Simulation summary

WSi3C4 (P3m1)
functional: rSCAN
conventional cell volume: 87.41 Å³
number of formula units Z: 1

LiCaVO4 (I-4)
functional: r2SCAN+U
conventional cell volume (Z = 2): 171.5 Å³

InGa3P4 (R3m)
functional: GFN1-xTB (tight binding)
conventional cell volume (hexagonal axes): 555.7 Å³
number of formula units Z: 3

α-MnS (Fm-3m)
functional: vdW-DF-cx
conventional cell volume (Z = 4): 126.4 Å³
volume per atom: 15.80 Å³

YZn12 (I4/mmm)
functional: DFT-r2SCAN
conventional cell volume: 392.1 Å³
number of formula units Z: 2
volume per atom: 15.08 Å³

NaLiV2S4 (P-3m1)
functional: TM
conventional cell volume (8 atoms): 120.8 Å³

PbSrSn2O6 (Fm-3m)
functional: DFT-PBE
conventional cell volume (40 atoms): 557.5 Å³

Sc2SeTe (C2/m)
functional: DFT-r2SCAN
conventional cell volume: 182.7 Å³
number of formula units Z: 2
volume per atom: 22.84 Å³

Pb2TiSnO6 (Pmm2)
functional: MACE-MPA-0 (machine-learned potential)
conventional cell volume (10 atoms): 137.3 Å³

ZnAl2SiAs4 (I-4)
functional: DFT-HSE06
conventional cell volume (Z = 2): 356.6 Å³

NaB15 (Imma)
functional: BEEF-vdW
conventional cell volume: 508.2 Å³
number of atoms in the cell: 64

ScZr2Zn6 (P6/mmm)
functional: DFT-PBEsol
conventional cell volume: 149.7 Å³
number of atoms in the cell: 9